DFT results

- Ag$_2$CuScY$_2$O$_6$ (space group C2, No. 5): DFT-PBEsol conventional cell volume 357.4 Å³, number of atoms in the cell 24
- TiCa$_4$N$_4$ (space group P$\bar{1}$, No. 2): DFT-PBE cell volume V 286.6 Å³, number of formula units Z 2, volume per atom 15.92 Å³
- Si$_2$CGe (space group Pmn2$_1$, No. 31): DFT-PBEsol volume of the unit cell 117.5 Å³, number of atoms in the cell 8
- NiAuBi3 (space group P21/m): GAM volume of the unit cell 278.9 Å³, number of formula units Z 2